Computed values

Formula  Space group  Functional  Result
Li2SnF6  P-31m  SevenNet-0+D3(BJ) (machine-learned potential)  unit-cell volume 99.05 Å³; number of formula units Z 1
Bi4Au2O9  P-421c  r2SCAN+rVV10  unit-cell volume (30 atoms) 451.2 Å³
Mn₂AlC  P6₃/mmc  r2SCAN  cell volume (8 atoms) 90.32 Å³
Ga₃Al₂As₄Sb  R3m  r2SCAN  volume of the unit cell (hexagonal axes) 719.3 Å³; number of formula units Z 3